Simulation summary

Task: estimate the r2SCAN result for trigonal Sc3O [P-3m1, trigonal].
Answer: volume of the conventional unit cell (8 atoms) 162.5 Å³

Task: estimate the r2SCAN+U result for infinite-layer barium cuprate.
Answer: cell volume V (4 atoms) 60.56 Å³ and volume per atom 15.14 Å³

Q: What does PET-OMAD-S (machine-learned potential) give for cubic barium hydride [Fm-3m, cubic]?
A: The unit cell volume is 242.7 Å³ and the number of atoms in the cell is 12.

Task: estimate the PET-OMat-S (machine-learned potential) result for rhombohedral HfSn3S7Se [R3m, rhombohedral].
Answer: unit-cell volume (hexagonal axes, 36 atoms) 887.6 Å³

Task: estimate the rigid-ion Morse (force field) result for orthorhombic Sr2SnZrO6 [Pmm2, orthorhombic] (remark: doubtful).
Answer: cell volume (10 atoms) 139.5 Å³

Task: estimate the r2SCAN+U result for triclinic CuMg2TeO6 [P1, triclinic].
Answer: volume of the unit cell 106.8 Å³ and number of formula units Z 1

Task: estimate the r2SCAN result for Ag5InF8 [C2/m].
Answer: cell volume V (Z = 2) 438.1 Å³ and volume per atom 15.65 Å³

Task: estimate the PBE result for cubic SrB12 [Fm-3m, cubic].
Answer: unit cell volume (Z = 4) 441.0 Å³

Q: What does PBEsol give for trigonal CsMnOsO6 [P-31m, trigonal]?
A: The cell volume (Z = 2) is 292.0 Å³.

Q: What does vdW-DF3-opt2 give for rhombohedral thallium(I) oxide [R-3m, rhombohedral]?
A: The unit cell volume (hexagonal axes) is 419.4 Å³ and the number of atoms in the cell is 18.

Q: What does r2SCAN+U give for triclinic CdCoP2O7 [P1, triclinic]?
A: The cell volume V is 126.7 Å³ and the number of formula units Z is 1.

Task: estimate the r2SCAN+rVV10 result for trigonal KCa4Hg2GaC16 [P3m1, trigonal].
Answer: unit cell volume 364.6 Å³, number of atoms in the cell 24 and volume per atom 15.19 Å³

Q: What does PBEsol give for Li2CN2 [I4/mmm]?
A: The volume of the unit cell (Z = 2) is 116.3 Å³.

Task: estimate the r2SCAN+rVV10 result for 2-MnP4 [P-1].
Answer: volume of the conventional unit cell (10 atoms) 144.1 Å³

Task: estimate the r2SCAN+D4 result for rhombohedral Sr3CuAg2As3 [R32, rhombohedral].
Answer: unit cell volume (hexagonal axes, 27 atoms) 650.3 Å³

Task: estimate the r2SCAN+rVV10 result for inverse trirutile V2WO6.
Answer: unit cell volume (18 atoms) 187.9 Å³ and volume per atom 10.44 Å³

Task: estimate the MACE-MPA-0 (machine-learned potential) result for orthorhombic CsRbCd2SbAs [Imm2, orthorhombic].
Answer: volume of the conventional unit cell 847.0 Å³, number of formula units Z 4 and volume per atom 35.29 Å³

Q: What does SevenNet-0 (machine-learned potential) give for tetragonal Zr5Te4 [I4/m, tetragonal]?
A: The unit cell volume is 461.3 Å³ and the number of formula units Z is 2.

Task: estimate the r2SCAN result for K3NaLa4O8 [R3m].
Answer: cell volume V (hexagonal axes) 883.2 Å³ and number of formula units Z 3

Q: What does PET-OMat-S+D3(BJ) (machine-learned potential) give for Ba2OS [R-3m]?
A: The volume of the unit cell (hexagonal axes) is 318.5 Å³ and the number of formula units Z is 3.

Task: estimate the LDA result for orthorhombic Fe3NiB2 [Fmm2, orthorhombic].
Answer: cell volume (24 atoms) 199.4 Å³

Task: estimate the PET-MAD-S 1.6 (machine-learned potential) result for CdZn3S4 [R3m].
Answer: conventional cell volume (hexagonal axes, 24 atoms) 503.2 Å³

Q: What does LDA give for vacancy-ordered double perovskite cesium tin(IV) iodide?
A: The unit cell volume (Z = 4) is 1395 Å³.

Q: What does PBE+D3 give for cubic boron nitride?
A: The volume of the conventional unit cell is 46.88 Å³, the number of atoms in the cell is 8 and the volume per atom is 5.860 Å³.